Computed values

compound, symmetry, case, functional, remark, result
alpha-antimony(III) telluride, -, -, r²SCAN+D4, -, barrier height for layer gliding 2.29 meV Å⁻²; interlayer sliding barrier (at the harder gap if there are two) 2.29 meV Å⁻²
Sr3P3N7, "P2/c, no. 13", -, r2SCAN, -, electron Fröhlich coupling constant 3.16; electron-polaron binding energy Eb 190 meV; αh 3.78; Eb (hole polaron) 226 meV
TaTiCo4Al2, "P4/mmm, no. 123", -, SevenNet-l3i5 (machine-learned potential), -, VRH shear modulus G 34.23 GPa; polycrystalline Young's modulus (Hill) 96.51 GPa; elastic stiffness constant C11 263.7 GPa; elastic stiffness constant C12 112.7 GPa; elastic stiffness constant C13 170.1 GPa; elastic stiffness constant C33 181.1 GPa
LiWF5, "C2/c, no. 15", -, HSE06, -, magnitude of the largest W magnetic moment within atomic spheres 0.91 μ_B
CaTlSbCl6, P312, "(11-20) surface, 3.5 Å film", mBEEF, doubtful: it includes the strain energy of another functional's geometry, E_surf 0.23 J m⁻²
Mg2PtSn, "P63/mmc, no. 194", -, SevenNet-0 (machine-learned potential), -, K0 98 GPa
chlorine dioxide (ClO2), "Pbca, no. 61", -, r²SCAN+rVV10, -, average Bader volume per Cl atom 14.2 Å3; average Bader volume per O atom 15.6 Å3
ordered RaTe0.5Se0.5, "R-3m, no. 166", -, r²SCAN+rVV10 shifted to the HSE06 gap, -, "threshold energy for direct absorption of 1 per micrometer 2.87 eV; calculated absorption edge offset above Eg 0.23 eV; threshold energy for direct absorption of 10 per micrometer 3.19 eV; linear absorption coefficient (direct transitions, 589 nm) 0.00 per μm; ideal solar conversion efficiency of a 0.5 micron thick PV cell without phonon-assisted absorption 5.6 %"
Sr5Ni8Co10O36, "P-1, no. 2", -, r²SCAN+U, -, calculated Eg 1.61 eV
MnCoGe, "Ima2, no. 46", -, r2SCAN, -, mean Bader charge on manganese atoms 0.72 e; mean Bader charge on cobalt atoms -0.20 e; mean Bader charge on germanium atoms -0.52 e
Pmc21 ScAlN2(110) on Pm-3m NiAl(110), -, -, r²SCAN+rVV10, an idealized interface; this method failed its lab check, relaxed-ion inverse interface capacitance -0.2 m²/F; interface contribution to EOT (relaxed ions) -0.1 angstrom
Ba4MgTe5, "R-3m, no. 166", -, PET-OMAD-S (machine-learned potential), -, formation enthalpy -1.53 eV per atom
C20H36N4O10, P-1, -, r²SCAN+rVV10, -, average Bader volume per C atom 8.1 Å3; average Bader volume per H atom 5.1 Å3; average Bader volume per O atom 16.9 Å3; average Bader volume per N atom 13.7 Å3
Th4PaO10, "I4/m, no. 87", -, HSE06, -, magnitude of the largest Pa magnetic moment within atomic spheres 0.80 μ_B
LaY4Al2, -, "(11-20) surface slab, thickness: approx. 8 Å, indexing: ordered cell, substitution: Ga for outermost Al", HSE06, -, DOS within ~0.2 eV of EF 0.862 states/eV per atom
GaGeP, "P3m1, no. 156", temperature: 300, "Boltzmann equation in PET-MAD, on a structure that the potential relaxed and DFT didn't", -, "direction-averaged lattice thermal conductivity at 300 K from the phonon BTE with a machine-learning interatomic potential 40.24 W/(m·K); largest eigenvalue of the κl tensor at 300 K (MLIP + BTE) 42.37 W/(m·K); κL along the lowest-κ direction at 300 K (MLIP, BTE) 35.97 W/(m·K); ratio of κL along the most conductive direction to that along the least conductive at 300 K (Boltzmann transport, ML interatomic potential) 1.18; κL,avg (300 K, isotopically pure, BTE, MLIP) 43.91 W/(m·K); MLIP-BTE average phonon linewidth normalized by frequency at 300 K 0.60 %"
zinc-blende GeSi, F-43m, -, r2SCAN, -, surface energy γ of the (001) face with its energetically favored termination 1.156 J m⁻²; (001) work function for the energetically most favorable termination 4.84 eV
Ca4Ga2Si5, "P2/m, no. 10", -, r2SCAN, -, average Bader volume per Ca atom 14.3 Å3; average Bader volume per Ga atom 23.7 Å3; average Bader volume per Si atom 27.1 Å3
NaAlTe3, "P21/c, no. 14", -, r²SCAN+rVV10, -, calculated density 4.23 g/cc; energy relative to competing phases 41 meV per atom; E_coh 3.10 eV per atom
SiOS, I212121, -, HSE06, -, "calculated smallest direct band-gap energy Eg,dir 4.72 eV"
In2AlN3, "Cmc21, no. 36", -, r2SCAN, signs depend on the cell's orientation, electrooptic constant r33 -2.01 pm/V; electrooptic constant r13 1.27 pm/V; electrooptic constant r51 0.75 pm/V; electrooptic constant r23 0.74 pm/V; electrooptic constant r42 0.33 pm/V
ordered Hf0.875Zr0.125O2, "P-1, no. 2", "O vacancy (VO), 2i site, fractional coordinates 0.24, 0.95, 0.36, growth regime where this defect forms most readily", r²SCAN with HSE06 band edges, further charges may be stable, defect formation energy E^f for a mid-gap Fermi level -0.58 eV
Cs4Pa3UO12, "Im-3m, no. 229", -, r2SCAN, -, conduction-band effective mass 12.00 m₀
YAg6O8Cl, "Fm-3m, no. 225", -, r2SCAN, -, 4d-projected electron count per Ag site in the occupied bands 9.3; centroid of the occupied Ag 4d PDOS (EF = 0) -4.16 eV; 4d-projected electron count per Y site in the occupied bands 1.1; centroid of the occupied Y 4d PDOS (EF = 0) -4.32 eV; 3p-projected electron count per Cl site in the occupied bands 5.7; centroid of the occupied Cl 3p PDOS (EF = 0) -1.77 eV